Calculated properties

TPSS predicts that orthorhombic TaSi (Pnma) has a volume of 15.2 Å³/atom.
r²SCAN predicts that TiIn (Pmma) has a states at the Fermi level of 0.49 per eV per atom.
HSE gives monoclinic B<sub>2</sub>AlInPAs<sub>3</sub> (Cm) a hole mass (harmonic mean over directions) of 0.258 m_e and an energy of mixing from B2Al2PAs3 and B2In2PAs3 in the Cm structure of 3.935 meV/atom.
HSE predicts that C at the O position in orthorhombic SnO (Pmn2<sub>1</sub>) (remark: further charges may be stable) has a transition level above valence band (+1/-1) of 0.78 eV, a transition level below conduction band (+1/-1) of 1.30 eV, a transition level above valence band (-1/-2) of 1.38 eV and a transition level below conduction band (-1/-2) of 0.70 eV.
r²SCAN gives Na2PdCl4 (P4/ncc) (at 300 K) a cubic forces at classical thermal displacements percent of harmonic of 24, a four phonon percent of heat carrying phonons scattering of 10 and a tunnelling percent of conductivity of 25.
r²SCAN predicts that Ca5Ir3O12 (P-62m) has a magnetisation of 0.079 T and a spin polarisation at Fermi level of -35 %.
r²SCAN gives orthorhombic RuLiO<sub>4</sub> (Cmcm) an interband ε2 (3 eV) of 4.6 and an interband ε2 (5 eV) of 2.7.
r²SCAN predicts that BaMg2Cu (Cmcm) has a plasma frequency of 3.58 eV, a rms Fermi velocity of 4.74 ×10⁵ m/s, a resistivity times mean free path of 20.1 ×10⁻¹⁶ Ω m², a lowest plasma frequency of 2.52 eV, a highest plasma frequency of 4.30 eV and a resistivity times mean free path along best axis of 14.2 ×10⁻¹⁶ Ω m².
r²SCAN predicts that triclinic AuCaF<sub>5</sub> (P-1) has a bulk modulus of 23 GPa.
r2SCAN+rVV10 gives Tl2LaPuS4 (P2/m) a mean Bader basin volume (Tl) of 30.9 Å³, a mean Bader basin volume (La) of 21.1 Å³, a mean Bader basin volume (Pu) of 20.8 Å³ and a mean Bader basin volume (S) of 29.9 Å³.
DFT-LDA gives tetragonal GaTlCu<sub>2</sub>S<sub>4</sub> (I-4) a volume of 19.5 Å³/atom.
HSE gives Rb3Mg2MnCl9 (P-3m1) a calculated band gap of 5.32 eV.
r²SCAN gives orthorhombic GaHo<sub>3</sub>O<sub>6</sub> (Cmc2<sub>1</sub>) (remark: without LO-TO splitting) a highest zone-center phonon frequency of 681 cm-1.
BLYP gives tetragonal CdHgSe<sub>2</sub> (I-42d) a volume of 31.3 Å³/atom.
r2SCAN+D3(BJ) predicts that monoclinic NbPtSe<sub>4</sub> (P2/m) (constrained to the ZrNbSe<sub>4</sub> lattice) has a calculated band gap of 0.00 eV.
GGA-PBEsol gives Ir2HgGa (Fm-3m) a bulk modulus of 226 GPa.
rVV10 gives rhombohedral Ta<sub>2</sub>CTe<sub>2</sub> (R-3m) a lowest optical phonon at the zone centre (negative if imaginary) of 74.23 cm⁻¹.
r²SCAN gives tetragonal Zn<sub>4</sub>AgTi (P4/mmm) a resistivity times mean free path along worst axis of 24.8 ×10⁻¹⁶ Ω m².
r2SCAN+SOC predicts that electron transport in hexagonal Te<sub>2</sub>Se (P6<sub>3</sub>mc) (remark: The undoped crystal's own electrons and holes change the coefficient by 10 μV/K or more up to 10¹⁹ per cm³ at 600 K and up to 10²⁰ at 900 K, and the second set's often at heavier doping and lower temperature too. Those values hang on the gap, and on giving electrons and holes the same relaxation time. r2SCAN usually makes a gap too narrow. HSE06 gives these bands a gap of 0.41 eV) has a Seebeck coefficient at 900 K (doping 1e+18 per cm³) of -42 μV/K, a Seebeck coefficient at 900 K (doping 1e+19 per cm³) of -110 μV/K, a Seebeck coefficient at 900 K (doping 1e+20 per cm³) of -190 μV/K and a Seebeck coefficient at 900 K (doping 1e+21 per cm³) of -74 μV/K.
r²SCAN predicts that RhO2 (P42/mnm) has a thermal expansion at 300 K (a) of 4.4 ppm/K, a thermal expansion at 300 K (b) of 4.4 ppm/K and a thermal expansion at 300 K (c) of 3.0 ppm/K.
r2SCAN+rVV10 gives monoclinic HgRb<sub>2</sub>Ge (C2/m) a net magnetic moment of 0.00 μB/atom.
r²SCAN gives monoclinic Zn<sub>3</sub>Cu<sub>2</sub>Mg<sub>4</sub> (C2/m) a bulk modulus of 65 GPa.
r²SCAN gives orthorhombic Pd<sub>2</sub>YGe (Pnma) a mean interband ε2 from 800 to 2500 nm of 31.
r2SCAN+rVV10 gives Ag(111) in contact with Hf-terminated SrHfO<sub>3</sub>(101) (orthorhombic perovskite type) (remark: this method failed a lab check: a work of adhesion's change between two substrates) a work of separation of 0.94 J/m², a work of adhesion (at most twice the metal's surface energy) of 0.94 J/m² and a contact angle of 104 degrees.
r2SCAN with HSE06 band edges predicts that a vacancy on the Zr sublattice in monoclinic ZrO<sub>2</sub> has a unpaired electrons (charge -2) of 0.00 and a unpaired electrons (charge -4) of 0.00.
r²SCAN gives Sc3AlB4 (Pmmm) a mean interband ε2 from 800 to 2500 nm of 21.
r2SCAN+rVV10 with HSE06 band edges predicts that α-Al(111)/α-GaF<sub>3</sub>(0001) (remark: this method failed a lab check: a barrier's change between two metals on one substrate) has an electron barrier of 1.53 eV and a hole barrier of 6.23 eV.
r²SCAN gives monoclinic SnAl<sub>2</sub>Ag<sub>8</sub> (C2/m) a mean Bader basin volume (Ag) of 18.5 Å³, a mean Bader basin volume (Al) of 11.6 Å³ and a mean Bader basin volume (Sn) of 20.3 Å³.
r2SCAN+rVV10 with HSE06 band edges gives P213 PdGa(110) on P3121 GeO2(10-11) (remark: this method failed a lab check: a barrier's change between two metals on one substrate) an electron barrier of 0.84 eV and a hole barrier of 4.60 eV.
revTPSS predicts that hexagonal Al<sub>3</sub>Ca<sub>2</sub>Ge (P-6m2) has a density of states within about 0.2 eV of the Fermi level of 0.478 states/eV per atom.
r²SCAN gives tetragonal LaSeF a bulk modulus of 88 GPa.
r²SCAN predicts that orthorhombic WLa<sub>3</sub>C<sub>3</sub> (Cmcm) has an electrons per atom (filled shells, La 5d) of 1.9, an electrons per atom (filled shells, La 4f) of 0.2, a band centre from the Fermi level (filled shells, La 4f) of -2.06 eV, an electrons per atom (filled shells, W 5d) of 4.6, an electrons per atom (filled shells, C 2p) of 3.2 and a band centre from the Fermi level (filled shells, C 2p) of -2.37 eV.